DFT results

Calculations on tetragonal TcKRb2O4 (space group I-4, #82) with r2SCAN-L yield a mean electron effective mass of 1.82 m_e.
With DFT-r2SCAN, we obtain for TaNbAs4 (space group Cm) a nearest neighbours (As–As) of 2.44 Å, a nearest neighbours (Ta–As) of 2.66 Å and a nearest neighbours (Nb–As) of 2.67 Å.
Calculations on Sr4SbBiO (space group I4mm) with DFT-PBEsol (remark: doubtful) yield a mean electronic relative permittivity of 9.286 and a long-wavelength refractive index (mean over directions) of 3.047.
With DFT-HSE06, we obtain for a (0 1 0)-oriented surface of monoclinic Si2NCl5 (space group P21/c, #14) (outermost layer Cl, subsurface Cl and Cl, from the bulk band edges) a surface electron affinity of 1.61 eV.